r2SCAN+U shifted to the HSE06 gap run on Ba4FeRuO8 [Cmmm] finished: refractive index n_a at 589 nm = 2.55, real part of the refractive index for E ∥ b at 589 nm = 2.44, refractive index n in the crystallographic c direction at λ = 589 nm = 2.47
DFT-PBEsol run on F₆SnZn [R-3], +3% biaxial strain in the (0001) plane, other dimensions held finished: wavenumber of the lowest-lying optical phonon at the Brillouin zone centre (negative if imaginary) = 80.68 cm^-1, direction-averaged optical dielectric constant = 2.334, static refractive index n(0) averaged over directions = 1.528, birefringence Δn (n_e − n_o) = 0.009
r2SCAN+U run on O3-CrLiO₂ finished: phonon free energy F_ph(50 K) = 75 meV atom⁻¹, phonon free energy F_ph(100 K) = 74 meV atom⁻¹, phonon free energy F_ph(200 K) = 69 meV atom⁻¹, phonon free energy F_ph(298 K) = 58 meV atom⁻¹, phonon free energy F_ph(600 K) = -11 meV atom⁻¹, phonon free energy F_ph(1000 K) = -157 meV atom⁻¹
DFT-HSE06 run on In5Al3PSb7 [Pm], neutral In vacancy (site 4 of 5), 32-atom cell finished: calculated largest spacing between adjacent energy levels near the Fermi level = 0.374 eV, calculated energy of the lowest unoccupied state relative to the highest occupied state = 0.000 eV
DFT-r2SCAN run on NiS₆Zr₃ [R-3] finished: magnetic moment = 0.00 μB per atom
DFT-r2SCAN run on CaCu₂GaS₄ [I-42m] finished: bulk modulus (K) = 59.8 GPa
DFT-r2SCAN run on Au₃Hf [Pmmn] finished: calculated SOC-corrected band gap = 0.00 eV
DFT-r2SCAN run on Ni₂Pt₈Rh₃ [P-1] finished: saturation magnetic polarisation J_s = 0.42 T, spin polarization at the Fermi level = -12 %